We ran PBEsol+DMFT on Sr₂CuSb₂O₈ (space group No. 12) and found that its largest lasting moment of a d shell in the paramagnet is 0.843 μB and its largest instantaneous moment of a d shell is 0.936 μB.